compound	space group	case	theory	remark	result
monoclinic ZrPbTl2S4	#15	-	r2SCAN+SOC	The undoped crystal's own electrons and holes change the coefficient by 10 μV/K or more up to 10¹⁸ per cm³ at 900 K, and the second set's often at heavier doping and lower temperature too. Those values hang on the gap, and on giving electrons and holes the same relaxation time. r2SCAN usually makes a gap too narrow. HSE06 gives these bands a gap of 1.19 eV	Seebeck coefficient S of the undoped material at 600 K -20 μV K⁻¹; Seebeck coefficient S of the undoped material at 900 K -7 μV K⁻¹
Ni3PdSi4	P21/m	(016) surface, no spin	r²SCAN	-	specific surface energy 1.7 J/m2
cubic Al3Sc2Tm3O12	#230	temperature: 300, grain: 20	GGA-PBEsol	-	lattice thermal conductivity κl parallel to c at room temperature from Boltzmann transport calculations with the PBEsol functional 3.99 W m-1 K-1
beta-MoMgO4	#12	-	r2SCAN for the defects, against the other code's G0W0 band edges	-	p-type doping limit above the G0W0 VBM 1.89 eV
monoclinic MoVAs4	#8	-	r²SCAN	-	E_f -0.4 eV/atom
Mn3Fe3Ge2	P-6m2	-	r²SCAN	-	electric field gradient (EFG) Vzz at manganese nuclei 3.80 ×10²¹ V/m²; quadrupole asymmetry parameter for manganese 0.33; magnitude of CQ(Mn) 30.3 MHz; highest Mn NQR frequency 8.91 MHz; electric field gradient (EFG) Vzz at iron nuclei -3.67 ×10²¹ V/m²; quadrupole asymmetry parameter for iron 0.18
CaY4	I4/m	-	r²SCAN	-	incompressibility 34 GPa
rhombohedral Bi2TeSe2	#160	electrons	r2SCAN+SOC	The undoped crystal's own electrons and holes change the coefficient by 10 μV/K or more up to 10¹⁸ per cm³ at 300 K, up to 10¹⁹ at 600 K and up to 10²⁰ at 900 K, and the second set's often at heavier doping and lower temperature too. Those values hang on the gap, and on giving electrons and holes the same relaxation time. r2SCAN usually makes a gap too narrow. HSE06 gives these bands a gap of 0.05 eV	maximum S²σ/τ at room temperature for abs(S) ≥ 100 μV/K 1.5 ×10¹⁰ W/(m K² s); maximum S²σ/τ at 600 K for abs(S) ≥ 100 μV/K 7.5 ×10¹⁰ W/(m K² s); maximum S²σ/τ at 900 K for abs(S) ≥ 100 μV/K 14 ×10¹⁰ W/(m K² s)